HSE06 + SOC run on Sr2AlNbO6 (Fm-3m), holes finished: highest power factor over relaxation time (300 K) = 32 ×10¹⁰ W/(m K² s), highest power factor over relaxation time (600 K) = 69 ×10¹⁰ W/(m K² s), highest power factor over relaxation time (900 K) = 93 ×10¹⁰ W/(m K² s)
r2SCAN+U run on F6 K1 Ni1 Rh1 (Imma) finished: mean electron effective mass = 3.40 electron masses